Cd2Sn2AsP3 (C2, no. 5) by r²SCAN + spin-orbit coupling => depth of the split-off band below the valence-band maximum 0.14 eV, magnitude of the valence-band spin splitting 2 meV, VB spin-splitting coefficient α 0.39 eV Å, SOC-induced conduction-band spin splitting 1 meV, spin-splitting coefficient α for conduction electrons 0.25 eV Å
P2_1/c ZrO2(110)/R-3c TeO3(11-20) by r²SCAN+rVV10 => ideal work of separation 2.23 J m⁻², shortest nearest-neighbor distance across the interface 1.96 Å, interface dipole -4.05 eV
SrAg2SnS4 (I222, no. 23) by r2SCAN => 44 component of the elastic stiffness tensor in Voigt notation 14.4 GPa, 55 component of the elastic stiffness tensor in Voigt notation 16.4 GPa, 66 component of the elastic stiffness tensor in Voigt notation 15.2 GPa
Rb2CuBr3Cl (Amm2, no. 38), on the lattice of Rb2AgBr3Cl by PBEsol => frequency of the lowest Γ-point optical mode (negative values denote imaginary frequencies) 42.94 1/cm
Dy3NiGaSe7 (P63), at 600 K by r2SCAN => phonon frequency below which 50% of the heat is carried for a grain size of 100 nm 30 1/cm, phonon frequency below which 90% of the heat is carried for a grain size of 100 nm 81 1/cm
C15H10CdO6 (P2/c, no. 13) by r²SCAN+rVV10 shifted to the HSE06 gap => photon energy hν at the 1 per micron onset of direct absorption 3.57 eV, theoretical onset–gap separation (E_onset − E_gap) 0.26 eV, photon energy hν at the 10 per micron onset of direct absorption 3.95 eV, direct optical absorption coefficient α at λ = 589 nm 0.00 per μm, η_max of an ideal 0.5 μm thick solar cell (direct transitions only) 1.2 %
BeMg2Zn2Te5 (R3m, no. 160), -1.2% uniaxial strain along [1-100] by PBEsol => frequency of the lowest Γ-point optical mode (negative values denote imaginary frequencies) 23.81 1/cm, orientationally averaged electronic relative permittivity ε_r,∞ 7.292, static refractive index n(0) averaged over directions 2.700
ErMo2Al4 (I4/mmm, no. 139) by r2SCAN => average Bader volume per Er atom 15.9 Å^3, average Bader volume per Mo atom 21.7 Å^3, average Bader volume per Al atom 15.0 Å^3
CuO (P4_2/mmc, no. 131), -1.2% uniaxial strain along [001] by r2SCAN => cell parameter a 2.909 Å, unit-cell edge length c 5.064 Å, theoretical density 6.164 g cm⁻³, average nearest-neighbor distance 1.928 Å, shortest O–X distance (X in the first shell) 1.928 Å, maximum distance from O to its first-shell neighbors 1.928 Å; vs experiment: unstrained CuO (tenorite, C2/c): density 6.509 g/cm³ (299 K, X-ray density)
RbRu(SO4)2 (C2/m, no. 12) by r2SCAN => net spin moment 0.00 μB per atom
MgAl2B6 (P6/mmm, no. 191) by PET-OMat-S (machine-learned potential) => frequency of the lowest Γ-point optical mode (negative values denote imaginary frequencies) 217.6 1/cm
Sc5Ge4 (Pnma), at 300 K by r2SCAN (remark: metallic, and in good metals electrons carry most of the heat; the lattice part leaves out scattering by electrons, so may be too high) => electronic contribution to the thermal conductivity (WF law, PBEsol, 300 K) 4.6 W/m-K, κ_ph 2.5 W/m-K, phonon thermal conductivity of the isotopically pure crystal 2.6 W/m-K, phonon thermal conductivity for a grain size of 100 nm 2.0 W/m-K, lattice contribution to the thermal diffusivity 1.3 mm²/s, isochoric heat capacity Cv 1.96 MJ/(m³ K), anharmonic phonon linewidth as a percentage of phonon frequency (weighted by heat capacity) 0.97